- tetragonal Cu2CaSiSe4 (I-42m, no. 121): r2SCAN position of the strongest infrared absorption band 403 cm^-1, highest infrared intensity among the vibrational modes 568 km/mol, sum of infrared (IR) band intensities 1818 km/mol, highest polar LO phonon frequency 435 cm^-1